formula  symmetry  method  result
Zn5In2Sn5N12  Cm  r2SCAN+rVV10  unit cell volume (Z = 4) 1319 Å³
Nb3Mo  Fmmm  r²SCAN  volume of the unit cell 552.6 Å³; number of formula units Z 8; volume per atom 17.27 Å³
OsSe2  P4_2/mnm  PBEsol  cell volume (6 atoms) 120.5 Å³; volume per atom 20.08 Å³
AuAlS2  Pccm  rev-vdW-DF2  unit cell volume 178.2 Å³; number of atoms in the cell 8
Y2SiS  C2/m  HSE06  volume of the conventional unit cell (Z = 2) 183.8 Å³
CaHOF  Pmn2_1  LDA  unit cell volume 90.31 Å³; number of formula units Z 2
Pd5Cd  P4/mmm  MACE-MPA-0 (machine-learned potential)  volume of the unit cell (Z = 1) 96.75 Å³
tetragonal SrTiO3  I4/mcm  r²SCAN  conventional cell volume 239.5 Å³; number of formula units Z 4; volume per atom 11.98 Å³
L12 MnNi3  Pm-3m  optB88-vdW  cell volume V 44.39 Å³; number of formula units Z 1; volume per atom 11.10 Å³
Pd2Al5  C2/c  r²SCAN  unit cell volume 444.4 Å³; number of atoms in the cell 28
GeSnO4  P-4m2  WC  unit cell volume 63.61 Å³; number of atoms in the cell 6
CsSn2F5  I4/mmm  rev-vdW-DF2  volume of the unit cell 297.4 Å³; number of atoms in the cell 16; volume per atom 18.59 Å³
AgPbBiTe3  P3m1  r2SCAN+rVV10  cell volume (6 atoms) 185.0 Å³; volume per atom 30.83 Å³
natrotantite (Na2Ta4O11)  -  r²SCAN  unit cell volume (hexagonal axes, 102 atoms) 1231 Å³
GaAlBP3  Imm2  PBEsol+D3(BJ)-ATM  unit cell volume 201.2 Å³; number of atoms in the cell 12
Ba3Mg4Ir4  I4/mmm  r2SCAN+rVV10  unit cell volume 512.2 Å³; number of formula units Z 2; volume per atom 23.28 Å³